Simulation summary

compound	symmetry	method	polycrystalline P-wave velocity [km/s]	transverse wave speed c_T in a polycrystalline solid [km/s]	Debye temperature Θ_D from the average sound velocity [K]
Cu4Zn2Si2SeS7	#6	DFT (PBEsol)	5.627	2.907	370.3
La4Al4SeS	C2/m	HISS	5.293	3.211	356.1
Ga3Al2P3Sb2	#44	DFT (PBEsol)	5.370	3.071	355.8
Al3NP2	#44	vdW-DF2	8.491	5.070	644.5